First-principles data

r2SCAN+rVV10 predicts that rhombohedral SnGeO<sub>3</sub> (R-3, rhombohedral) has a hole effective mass in the heaviest direction of 0.65 m_0, a hole density-of-states effective mass of 0.53 m_0, an energy separation between the highest and second-highest valence bands at the VBM k-point of 2.43 eV and a minimum energy spacing between the highest and second-highest valence bands near the band edge of 2.26 eV.
DFT-r2SCAN gives antifluorite Rb<sub>2</sub>O (Fm-3m, cubic) a hole effective mass in the heaviest direction of 4.31 m_0, an energy separation between the highest and second-highest valence bands at the VBM k-point of 0.00 eV, a minimum CB to CB+1 separation ΔE<sub>min</sub> around the CBM of 3.08 eV and a minimum energy spacing between the highest and second-highest valence bands near the band edge of 0.00 eV.
DFT-r2SCAN predicts that monoclinic SnSe (P2<sub>1</sub>/m, monoclinic) has a hole effective mass in the heaviest direction of 1.15 m_0, an energy separation between the highest and second-highest valence bands at the VBM k-point of 0.65 eV, a minimum CB to CB+1 separation ΔE<sub>min</sub> around the CBM of 0.26 eV, a minimum energy spacing between the highest and second-highest valence bands near the band edge of 0.35 eV, a m<sub>h</sub>* (lightest in-plane direction, r2SCAN) of 0.07 m_0 and a ratio of maximum to minimum in-plane hole effective mass calculated with r2SCAN of 15.2. Measurements on SnSe (orthorhombic, distorted NaCl, Pnma) find a hole mass of 0.15 m_e.
r2SCAN+rVV10 predicts that rhombohedral WZnN<sub>2</sub> (R3m, rhombohedral) has a hole effective mass in the heaviest direction of 0.56 m_0, an energy separation between the highest and second-highest valence bands at the VBM k-point of 3.00 eV, a minimum CB to CB+1 separation ΔE<sub>min</sub> around the CBM of 2.01 eV, a minimum energy spacing between the highest and second-highest valence bands near the band edge of 3.00 eV and a limited density-of-states mass m<sub>de</sub> for electrons of 1.80 m_0.
r2SCAN+rVV10 predicts that hexagonal YCsTe<sub>2</sub> (P6<sub>3</sub>/mmc, hexagonal) (remark: or more) has a hole effective mass in the heaviest direction of 50 m_0.
r2SCAN+rVV10 gives trigonal Au<sub>3</sub>RbSe<sub>2</sub> (P-3m1, trigonal) a hole effective mass in the heaviest direction of 0.96 m_0, an energy separation between the highest and second-highest valence bands at the VBM k-point of 0.00 eV, a minimum CB to CB+1 separation ΔE<sub>min</sub> around the CBM of 1.07 eV, a minimum energy spacing between the highest and second-highest valence bands near the band edge of 0.00 eV, a larger of the average electron and hole effective masses of 0.48 m_0 and an electron–hole directional contrast of 1.8.
r2SCAN+rVV10 predicts that monoclinic Sn<sub>2</sub>CrTlSe<sub>6</sub> (C2/m, monoclinic) has a hole effective mass in the heaviest direction of 1.38 m_0, a hole density-of-states effective mass of 0.62 m_0, an energy separation between the highest and second-highest valence bands at the VBM k-point of 0.50 eV and a minimum energy spacing between the highest and second-highest valence bands near the band edge of 0.40 eV.
r2SCAN+rVV10 predicts that tetragonal ordered In<sub>0.25</sub>Al<sub>0.75</sub>Sb (I-42m, tetragonal) has a hole effective mass in the heaviest direction of 0.38 m_0, an energy separation between the highest and second-highest valence bands at the VBM k-point of 0.00 eV, a minimum CB to CB+1 separation ΔE<sub>min</sub> around the CBM of 0.19 eV, a minimum energy spacing between the highest and second-highest valence bands near the band edge of 0.00 eV, a splitting between the spin-up and spin-down conduction band minima of 0.00 eV and an energy separation between the VBM and the opposite-spin valence band edge of 0.00 eV.
r2SCAN+rVV10 predicts that trigonal V<sub>2</sub>In<sub>4</sub>O<sub>7</sub> (P-3m1, trigonal) has a hole effective mass in the heaviest direction of 1.01 m_0, an energy separation between the highest and second-highest valence bands at the VBM k-point of 2.15 eV, a minimum CB to CB+1 separation ΔE<sub>min</sub> around the CBM of 0.00 eV, a minimum energy spacing between the highest and second-highest valence bands near the band edge of 1.78 eV, a splitting between the spin-up and spin-down conduction band minima of 0.00 eV and an energy separation between the VBM and the opposite-spin valence band edge of 0.00 eV.
DFT-r2SCAN gives Sr2FeO3 (Immm) (remark: or more) a hole effective mass in the heaviest direction of 50 m_0.
DFT-r2SCAN gives Ba2TeO4 (Fmm2) a hole effective mass in the heaviest direction of 8.24 m_0, a hole density-of-states effective mass of 5.14 m_0, an energy separation between the highest and second-highest valence bands at the VBM k-point of 1.24 eV and a minimum energy spacing between the highest and second-highest valence bands near the band edge of 1.17 eV.
DFT-r2SCAN predicts that orthorhombic SnCa<sub>2</sub>O<sub>4</sub> (Pbam, orthorhombic) has a hole effective mass in the heaviest direction of 4.14 m_0, an energy separation between the highest and second-highest valence bands at the VBM k-point of 0.05 eV, a minimum CB to CB+1 separation ΔE<sub>min</sub> around the CBM of 1.30 eV and a minimum energy spacing between the highest and second-highest valence bands near the band edge of 0.00 eV.
r2SCAN+rVV10 gives orthorhombic AlBiS<sub>3</sub> (Ama2, orthorhombic) a hole effective mass in the heaviest direction of 3.02 m_0, an energy separation between the highest and second-highest valence bands at the VBM k-point of 0.41 eV, a minimum CB to CB+1 separation ΔE<sub>min</sub> around the CBM of 0.50 eV, a minimum energy spacing between the highest and second-highest valence bands near the band edge of 0.25 eV, a splitting between the spin-up and spin-down conduction band minima of 0.00 eV and an energy separation between the VBM and the opposite-spin valence band edge of 0.00 eV.
DFT-r2SCAN predicts that hexagonal NbCr<sub>4</sub>N<sub>5</sub> (P-6m2, hexagonal) has a hole effective mass in the heaviest direction of 7.81 m_0, an energy separation between the highest and second-highest valence bands at the VBM k-point of 0.83 eV, a minimum CB to CB+1 separation ΔE<sub>min</sub> around the CBM of 0.03 eV and a minimum energy spacing between the highest and second-highest valence bands near the band edge of 0.63 eV.
DFT-r2SCAN predicts that rhombohedral BiBa<sub>2</sub>SbO<sub>6</sub> has a hole effective mass in the heaviest direction of 0.82 m_0, an energy separation between the highest and second-highest valence bands at the VBM k-point of 1.17 eV, a minimum CB to CB+1 separation ΔE<sub>min</sub> around the CBM of 2.29 eV, a minimum energy spacing between the highest and second-highest valence bands near the band edge of 1.07 eV, a splitting between the spin-up and spin-down conduction band minima of 0.00 eV and an energy separation between the VBM and the opposite-spin valence band edge of 0.00 eV.
DFT-r2SCAN predicts that tetragonal Hg<sub>2</sub>AgSbI<sub>2</sub> (I-42d, tetragonal) has a hole effective mass in the heaviest direction of 1.33 m_0, an energy separation between the highest and second-highest valence bands at the VBM k-point of 0.41 eV, a minimum CB to CB+1 separation ΔE<sub>min</sub> around the CBM of 2.47 eV, a minimum energy spacing between the highest and second-highest valence bands near the band edge of 0.34 eV, a splitting between the spin-up and spin-down conduction band minima of 0.00 eV and an energy separation between the VBM and the opposite-spin valence band edge of 0.00 eV.